First-principles data

[r²SCAN] CsCa(CO3)F (No. 189), for T = 300 K: frequency below which heat is carried in 100 nm grains (90%) = 270 cm-1